Computed values

## AgCuSn2Te4 (space group Fmm2)
r2SCAN+rVV10 results
conventional cell volume (Z = 4): 989.1 Å³